{"formula": "Ca2CoTeO6", "sg": "P21/c", "case": "spins alternating (001) planes", "xc": "N12", "remark": "doubtful: it includes the strain energy of another functional's geometry", "energy relative to the ferromagnetically initialized state [meV per Co atom]": -4.08}